We ran r2SCAN+U on Bi16Ni7TiO48 (C2/m) and found that its unit cell volume is 1833 Å³ and its number of formula units Z is 2. When InAuO (Cmme) is calculated with DFT-PBEsol, the volume of the conventional unit cell (12 atoms) is 236.6 Å³.